[r2SCAN+U+rVV10] BiCuNi2O6 (space group R3): maximum local moment m_max = 1.66 μB, spontaneous magnetization = 0.22 T, min(E_non-FM) − E_FM = -94 meV per magnetic atom
[r2SCAN+rVV10] VTeS (space group C2/m) (remark: the magnetic order is undecided): maximum local moment m_max = 1.33 μB, spontaneous magnetization = 0.25 T, absolute spin polarisation at the Fermi level = 53 %, min(E_non-FM) − E_FM = -1 meV per magnetic atom